Crystal  Space group  Case  Theory  Remark  Result
La4Ag3Si  P4/mmm, #123  -  r2SCAN meta-GGA  -  resistivity times mean free path along worst axis 34.2 ×10⁻¹⁶ Ω m²; spin polarisation of current -12 %
Ta2Ru5SiB2  P4/mbm, #127  -  r2SCAN meta-GGA  -  states at the Fermi level 0.29 per eV per atom
AgSnH2F8  P-1, #2  -  r²SCAN+rVV10  -  hole mass (at 6° from b) 19 m_e
Ti2CN  Imma, #74  -  DFT (PBEsol)  -  volume 10 Å³/atom
CsHSi2O5(001)  Pnma, #62  terminated by half a plane of H over Cs, from the bulk band edges  r2SCAN meta-GGA  -  surface electron affinity 0.3 eV
Ti2MnGa  P4/mmm, #123  -  r2SCAN meta-GGA  -  bulk modulus 161 GPa
MoSi2-type Cr2Al  -  +1% uniaxial strain along [001]  r²SCAN+rVV10  -  volume 12 Å³/atom
NaNbTe2  R-3m, #166  double counting: fixed, bands: pbesol, kelvin: 600  PBEsol+DMFT at 600 K with a fixed double counting  -  magnetic ions' share of the states at the poorer edge of the gap by DMFT, taken as 0 if there is no gap or a wide band sets it 0.00 %
Fm-3m titanium nitride (100) on an I4/mmm Ba2ZrS4 (001) substrate  -  -  r²SCAN+rVV10 with HSE06 band edges  this method failed a lab check: a barrier's change between two metals on one substrate  electron barrier -0.224 eV; hole barrier 1.59 eV
CaMnO2  P4/mmm  -  r²SCAN + SOC  -  magnetic anisotropy constant 0.29 MJ/m³; magnetic anisotropy energy 0.089 meV per magnetic atom
CaRuO3  R-3c, #167  -  r2SCAN meta-GGA  -  mean spins with what they induce (Ru) 1.99 μB
LiBa2GaSe4  P2_1/m, #11  -  r²SCAN+rVV10  -  volume 28 Å³/atom
Li2Mg2P3O9N  P2_13, #198  substitutional C on the O site, site 12b at -0.01 0.63 0.1  r²SCAN with HSE06 band edges  -  transition level above valence band (+2/+1) 2.24 eV; transition level below conduction band (+2/+1) 5.22 eV; transition level above valence band (+1/0) 2.98 eV; transition level below conduction band (+1/0) 4.47 eV; transition level above valence band (0/-1) 4.35 eV; transition level below conduction band (0/-1) 3.10 eV
SrLaAgS3  Pnma  -  r²SCAN+rVV10  -  mean Bader basin volume (Ag) 18.7 Å³; mean Bader basin volume (Sr) 19.6 Å³; mean Bader basin volume (La) 20.5 Å³; mean Bader basin volume (S) 30.8 Å³
MnZnGe  I4/mmm, #139  -  DFT (PBEsol)  -  theoretical band gap 0.0 eV
MgRuIrO6  P-31c  -  r2SCAN meta-GGA  -  bulk modulus 221 GPa